Computed values

| compound | space group | theory | result |
|---|---|---|---|
| ordered Cs6OBr2.5Cl1.5 | R32, #155 | DFT-PBEsol | volume of the unit cell (hexagonal axes) 2635 Å³; number of atoms in the cell 66 |
| CsMnFeO6 | P312 | DFT-r2SCAN | volume of the unit cell (9 atoms) 137.6 Å³ |